First-principles data

Compound	Space group	Functional	Remark	Result
YC₃N₅	Pnma	r2SCAN+rVV10	-	total spin moment per formula unit 0.00 μB
silver ferrite	C2/m	PBEsol	-	total magnetic moment per formula unit 0.00 μB
cesium rubidium potassium bromide (CsRb₂K₂Br₅)	Immm	r2SCAN	-	total spin moment per formula unit 0.00 μB
Cu2(NO3)4·5H2O	C2/c	r2SCAN+U+rVV10	-	magnetic moment per formula unit 0.00 μB
Mn-Au-Ga compound MnAuGa	P6̄2m	r2SCAN	-	total magnetic moment per formula unit 4.24 μB
Ba2Cu2Se	R-3m	r2SCAN	-	magnetic moment per formula unit 0.00 μB
Hf-Zr-W-Re compound HfZr₃W₂Re₆	Cm	r2SCAN	-	net magnetic moment 0.00 μB per formula unit
Mg₂AsF	P2₁/m	r2SCAN	-	magnetic moment 0.00 μB per formula unit
rubidium sodium arsenide (Rb₂NaAs)	Cmcm	HSE06	-	total spin moment 0.00 μB per formula unit
InGaSe2	P-6m2	HSE06+D3	-	net magnetic moment 0.00 μB per formula unit
Mn3SnC	Pm-3m	PBEsol	other calculations of this phase find no net moment	total magnetic moment per formula unit 3.00 μB
vanadium selenide (V₂Se₅)	C2/c	HSE06	another spin order may be lower	total spin moment per formula unit 4.00 μB